crystal; space group; system; functional; remark; result
lithium scandium oxide; R-3m, No. 166; -; r2SCAN meta-GGA; -; incompressibility 117 GPa
TiTa2O7; I-4m2, No. 119; -; r²SCAN+rVV10; -; magnetic moment per atom 0.00 Bohr magnetons per atom
V5Mn2Zn3; P4/nmm, No. 129; -; r2SCAN meta-GGA; the magnetic order is undecided; magnetic moment per atom 0.32 Bohr magnetons per atom
Co3MnN4; I-42m, No. 121; -; r2SCAN meta-GGA; -; "saturation magnetisation μ_0M_s 0.045 T; spin polarization P at the Fermi energy -7 %"
Nd2Cu2O5; Pbam, No. 55; -; r²SCAN+U; 4f levels left out; "E_above_hull 32 meV/atom; crystallographic density Dx 7.61 g cm⁻³; M_tot (excl. 4f) 0.00 μB per formula unit"
GdNi4Si; Cmmm; -; r2SCAN meta-GGA; -; "stiffness coefficient c11 250 GPa; stiffness coefficient c12 102 GPa; stiffness coefficient c13 115 GPa; stiffness coefficient c22 275 GPa; stiffness coefficient c23 119 GPa; stiffness coefficient c33 310 GPa"
TlBeMnTe3; Cmcm, No. 63; -; r²SCAN+rVV10; -; "EF-referenced center of mass of the occupied Te 5s partial DOS -11.09 eV; occupation n_5p per Te atom 4.4; EF-referenced center of mass of the occupied Te 5p partial DOS -2.60 eV"
MgAg6Au; P4/mmm, No. 123; -; r2SCAN meta-GGA; -; mean atomic volume 17.4 Å³/atom
Sc6GeTe3Se2; C2/m; (010) surface, ending in Sc2TeSe over Sc2GeTe; r2SCAN meta-GGA; -; E_vac − EF 3.12 eV
AgCoTe4; C2/m; -; r²SCAN+rVV10; -; "stiffness coefficient c44 31.2 GPa; stiffness coefficient c55 30.4 GPa; stiffness coefficient c66 22.3 GPa; stiffness coefficient c15 -11.1 GPa; stiffness coefficient c25 8.7 GPa; stiffness coefficient c35 -5.6 GPa"
Ba2ScPbO6; Fm-3m, No. 225; -; r2SCAN meta-GGA; doubtful: the average over energy may be far from the value at the Fermi level itself, and can even change the other way; DOS near EF (about ±0.4 eV) 0.744 states/eV per atom
BaZn(CO3)F2; P63/m; self-trapped electron; r2SCAN meta-GGA; -; "stabilisation energy of the self-trapped state 1.49 eV; depth of the level below the bottom of the conduction band 4.00 eV; lattice distortion energy 2.51 eV; hopping energy barrier E_hop 0.98 eV"
calcium dioxide; C2/c, No. 15; O vacancy; HSE06 hybrid DFT; -; "(0/2−) transition level above the valence band 2.51 eV; (0/2−) transition level below the conduction band 2.66 eV"
V5Fe4Ru; P4/mmm; -; r²SCAN + spin-orbit coupling; -; magnetic polarization J (spin only) 0.25 T
Mg6ZnGa; I4/mmm; -; r2SCAN meta-GGA; -; mean atomic volume 20.3 Å³/atom
a-Zr–La–Al–Hf–O (15.8 at.% Zr, 7.9 at.% La, 7.2 at.% Al, 5 at.% Hf and 64.2 at.% O); -; -; r²SCAN+rVV10; a learned potential made the glass; "Cahill-Watson-Pohl minimum thermal conductivity at T = 300 K 0.97 W m⁻¹ K⁻¹; Cahill-Pohl lower limit to the thermal conductivity at high T 1.1 W m⁻¹ K⁻¹; longitudinal sound velocity 5.38 km/s; transverse elastic wave velocity 2.83 km/s"